Calculated properties

crystal & symmetry & functional & remark & result \\
\hline
NiPdSi4 & P4/mmm, #123 & DFT (PBE) & - & volume of the conventional unit cell (Z = 1) 89.33 Å³ \\
SnGe & P2/c & TPSS & - & volume of the conventional unit cell 93.48 Å³; number of atoms in the cell 4 \\
IrSi & P2_13, #198 & DFT (PBE) & - & volume of the conventional unit cell (Z = 4) 108.5 Å³ \\
InFe4Zr3 & C2/m, #12 & DFT (PBEsol) & - & volume of the conventional unit cell 239.6 Å³; number of atoms in the cell 16 \\
SnGeO2 & P4/nmm & rVV10 & - & volume of the conventional unit cell (8 atoms) 134.6 Å³ \\
MgZrPd2 & Cmmm & PET-MAD-S 1.6 (machine-learned potential) & doubtful: it relaxed to a cell whose proportions differ from the given one's by over 8% & volume of the conventional unit cell (Z = 4) 283.2 Å³ \\
In2SeS & Cm, #8 & PET-MAD-S 1.6+D3(BJ) (machine-learned potential) & - & volume of the conventional unit cell 665.9 Å³; number of atoms in the cell 24 \\
Ta11Li7N16 & P2/m, #10 & r2SCAN meta-GGA & - & volume of the conventional unit cell 334.6 Å³; number of formula units Z 1; volume per atom 9.840 Å³ \\
SnMgN2 & P3m1, #156 & DFT (PBEsol) & - & volume of the conventional unit cell (4 atoms) 56.15 Å³ \\
AlGaNP & P3m1, #156 & DFT (PBE) & - & volume of the conventional unit cell 125.6 Å³; number of atoms in the cell 8; volume per atom 15.70 Å³ \\
orpiment (As2S3) & - & r2SCAN+rVV10 & - & volume of the conventional unit cell (Z = 4) 472.2 Å³ \\
AgRbAsCl6 & C2, #5 & optB88-vdW & - & volume of the conventional unit cell (18 atoms) 540.3 Å³ \\